DFT results

Calculations on Cu (110) with a Ta₃S₂ (010) overlayer with r2SCAN+rVV10 yield a work of separation of 1.08 J/m², a shortest distance across of 2.13 Å and a contact potential of 0.397 eV.
Calculations on TiTl₂O₃ in Pnma with DFT (r2SCAN) yield an electronic permittivity of 5.13, an ionic permittivity of 8.97, a refractive index of 2.26, a birefringence of 0.086, a reflectance below the gap of 0.150 and an electronic polarisability of 16.0 Å³ per formula unit.
With DFT (r2SCAN), we obtain for Li3AuO3 in P42/mnm a hole mass (in the ab plane) of 1.4 m_e and a hole mass (along c) of 14 m_e.
With DFT (r2SCAN), we obtain for Ga₅Ni₂Zr in I4/mmm an elastic constant (C11) of 224 GPa, an elastic constant (C12) of 62.5 GPa, an elastic constant (C13) of 87.4 GPa, an elastic constant (C33) of 215 GPa, an elastic constant (C44) of 78.0 GPa and an elastic constant (C66) of 66.7 GPa.